- SmFe2C2 (I4/mmm): AM05+U (remark: another spin order may be lower) net magnetic moment 5.2 μB/formula unit
- ZrMnZn3Cu (R3m, rhombohedral): r2SCAN meta-GGA (remark: another spin order may be lower) net magnetic moment 2.02 μB/formula unit
- Ti2NbVO8 (Pmmm, orthorhombic): AM05 (remark: another spin order may be lower) magnetic moment 1.63 μB/formula unit
- ZrNi4Sn (F-43m): r2SCAN meta-GGA total spin moment 0.64 μB per formula unit
- Al2WO6 (P42/mnm, tetragonal): HSE06 hybrid DFT total magnetic moment per formula unit 0.00 μB
- Cs2CrS2 (Ibam, orthorhombic): HSE06 hybrid DFT (remark: other calculations of this phase find no net moment) total magnetic moment per formula unit 4.0 μB
- MnFe2Rh9 (P4/mmm, tetragonal): r2SCAN meta-GGA magnetic moment per formula unit 4.90 μB
- LiCaMnF6 (Cc): r2SCAN meta-GGA (remark: another spin order may be lower) magnetic moment per formula unit 4.00 μB
- Lu2InSi2 (P4/mbm, tetragonal): r2SCAN meta-GGA magnetic moment per formula unit 0.00 μB
- Zr8Ge7WO32 (I-4, tetragonal): r2SCAN meta-GGA net moment m per formula unit 0.00 Bohr magnetons
- MoSi2N4 (P63/mmc, hexagonal): r2SCAN meta-GGA magnetic moment per formula unit 0.00 μB
- cubic perovskite KNiF3: r2SCANh (remark: in its own antiferromagnetic order) total spin moment 0.00 μB per formula unit
- NaPF6 (Fm-3m, cubic): r2SCAN0 net magnetic moment 0.00 μB/formula unit
- Mn2Sb2Ga2O9 (Pbam): PBE+U net moment m per formula unit 0.00 Bohr magnetons
- SO3 (I-42d, tetragonal): r2SCAN meta-GGA total magnetization 0.00 μB per formula unit
- MgHoSn (I4/mmm, tetragonal): DFT (PBEsol) (remark: other calculations of this phase find no net moment) total spin moment 3.69 μB/formula unit
- TiWN2 (P-6m2, hexagonal): r2SCAN meta-GGA magnetic moment 0.00 μB per formula unit
- TiAg2Al (P4/mmm, tetragonal): LAK (remark: another spin order may be lower) net moment per formula unit 1.19 μB
- ZrSb2 (I4/mcm, tetragonal): DFT (PBEsol) net moment m per formula unit 0.00 Bohr magnetons
- Mg2FeH6 (Fm-3m, cubic): r2SCAN meta-GGA net moment m per formula unit 0.00 Bohr magnetons
- NbVSe4 (C2/m): rVV10 (remark: another spin order may be lower) magnetic moment 1.78 μB per formula unit
- Na2Zr(O2)3 (P31m, trigonal): r2SCAN meta-GGA net magnetic moment 0.00 μB per formula unit
- Ca3Bi2Te6 (R-3m): vdW-DF-cx total spin moment 0.00 μB/formula unit
- MnFeGa (I4mm): OFR2 total magnetic moment per formula unit 4.04 μB